Simulation summary

Pd$_{3}$HoS$_{4}$ (space group Pm$\bar{3}$n) / r2SCAN meta-GGA (remark: 4f moments left out) / total magnetic moment 0.00 μB/formula unit
Cu$_{5}$YO$_{4}$ (space group C2/c) / r2SCAN meta-GGA / total magnetic moment 0.00 μB/formula unit
Rh3Zn2Ge (space group Cmcm) / r2SCAN meta-GGA / total magnetic moment 0.00 μB/formula unit
HfLa$_{2}$Se$_{5}$ (space group Pnma) / r2SCAN meta-GGA / total magnetic moment 0.00 μB/formula unit
Rb$_{2}$NH$_{2}$Cl (space group Pnma) / r2SCAN+rVV10 / total magnetic moment 0.00 μB/formula unit
AlFeSc$_{2}$Si (space group C2/m) / r2SCAN meta-GGA / total magnetic moment 0.00 μB/formula unit
Ni$_{5}$Mn$_{4}$Sb$_{4}$ (space group R3m) / r2SCAN meta-GGA / total magnetic moment 16.70 μB/formula unit
6H-rubidium magnesium chloride (space group P6$_{3}$/mmc) / r2SCAN+rVV10 / total magnetic moment 0.00 μB/formula unit
CeAgCd2 (space group Fm-3m) / r2SCAN meta-GGA (remark: other calculations of this phase find no net moment) / total magnetic moment 0.86 μB/formula unit
UO2 (space group Fm-3m) / AM05 / total magnetic moment 2.00 μB/formula unit
GaIn$_{5}$Mg (space group Pbcm) / r2SCAN meta-GGA / total magnetic moment 0.00 μB/formula unit
PuAc$_{2}$N$_{4}$ (space group I4/mmm) / r2SCAN meta-GGA / total magnetic moment 2.00 μB/formula unit
cubic FeCsO$_{2}$ / r2SCAN+U / total magnetic moment 0.00 μB/formula unit
GaNiSi (space group P4/mbm) / r2SCAN meta-GGA / total magnetic moment 0.00 μB/formula unit
MnFeB8 (space group P2/m) / SCAN / total magnetic moment 0.49 μB/formula unit
vacancy-ordered double perovskite cesium hexabromostannate / r2SCAN meta-GGA / total magnetic moment 0.00 μB/formula unit
berthierite (FeSb$_{2}$S$_{4}$) / revPBE+D3 (remark: D3 may have made this false; in its own antiferromagnetic order) / total magnetic moment 0.00 μB/formula unit
beta-BiCsS$_{2}$ (space group P2$_{1}$/c) / r2SCAN+rVV10 / total magnetic moment 0.00 μB/formula unit
double perovskite WCoCa$_{2}$O$_{6}$ / DFT (PBE) / total magnetic moment 0.00 μB/formula unit
Sn$_{5}$CdTe$_{6}$ (space group R3m) / r2SCAN+rVV10 / total magnetic moment 0.00 μB/formula unit
FeV2O4 (space group I41/amd) / r2SCAN meta-GGA / total magnetic moment 0.00 μB/formula unit
TiMo (space group Cmmm) / r2SCAN meta-GGA / total magnetic moment 0.00 μB/formula unit
CaAs$_{2}$O$_{6}$ (space group P$\bar{3}$1m) / r2SCAN meta-GGA / total magnetic moment 0.00 μB/formula unit
Ra3Ta4O12 (space group Im-3m) / r2SCAN meta-GGA / total magnetic moment 0.00 μB/formula unit